First-principles data

| formula | symmetry | theory | result |
|---|---|---|---|
| ZrSiO4 (zirconium silicate) | C2 | MACE-MPA-0+D3(BJ) (machine-learned potential) | unit cell volume (24 atoms) 525.5 Å³ |
| La4GeTeSe2 | I4/mmm | SevenNet-0 (machine-learned potential) | unit cell volume (16 atoms) 488.6 Å³ |
| BaYCuS2Te | Cmcm | DFT (PBEsol) | unit cell volume 632.4 Å³; number of formula units Z 4 |
| In2GaAl3N6 | Cm | PET-MAD-S 1.6 (machine-learned potential) | unit cell volume 291.1 Å³; number of formula units Z 2 |
| Mn3B | Pnma | MACE-MPA-0 (machine-learned potential) | unit cell volume (Z = 4) 153.5 Å³ |
| Al2Sn2O5 | I4/mmm | r2SCAN+rVV10 | unit cell volume 254.3 Å³; number of atoms in the cell 18 |
| BaCo3Mn4O12 | Im-3 | PBE+U | unit cell volume (Z = 2) 425.2 Å³; volume per atom 10.63 Å³ |
| NbIr2Ga | I4/mmm | MACE-MPA-0 (machine-learned potential) | unit cell volume (Z = 2) 121.9 Å³; volume per atom 15.24 Å³ |